Simulation summary

Au2Pd in No. 12
functional: r²SCAN
modulus of rigidity: 29.4 GPa
modulus of elasticity: 83.3 GPa
Poisson ratio (ν): 0.42
D_calc: 16.7 g cm⁻³
K: 163 GPa
universal anisotropy index A^U: 3.4

Co2Fe in No. 123
functional: r²SCAN
modulus of rigidity: 115 GPa
modulus of elasticity: 289 GPa

ZrCu4Se4 in No. 121
functional: r²SCAN
modulus of rigidity: 31.2 GPa
modulus of elasticity: 81.0 GPa
Poisson ratio (ν): 0.30
D_calc: 5.86 g cm⁻³
K: 66.6 GPa
universal anisotropy index A^U: 0.15

C9H10HoN3O9 in No. 2
functional: r²SCAN+rVV10
modulus of rigidity: 12.1 GPa
modulus of elasticity: 31.9 GPa
Poisson ratio (ν): 0.32
D_calc: 2.51 g cm⁻³
K: 23.0 GPa
universal anisotropy index A^U: 2.7